DFT results

a-Si20C54H26 (1.998 g/cc) | r2SCAN+rVV10 (remark: a learned potential made the glass; this method failed its lab check; its conductivities tend to be low) | vibrational thermal conductivity at 100 K in the Allen–Feldman model 0.330 W m⁻¹ K⁻¹ | vibrational thermal conductivity at 150 K in the Allen–Feldman model 0.493 W m⁻¹ K⁻¹ | vibrational thermal conductivity at 200 K in the Allen–Feldman model 0.613 W m⁻¹ K⁻¹ | vibrational thermal conductivity at 250 K in the Allen–Feldman model 0.699 W m⁻¹ K⁻¹ | vibrational thermal conductivity at 400 K in the Allen–Feldman model 0.844 W m⁻¹ K⁻¹ | vibrational thermal conductivity at 500 K in the Allen–Feldman model 0.892 W m⁻¹ K⁻¹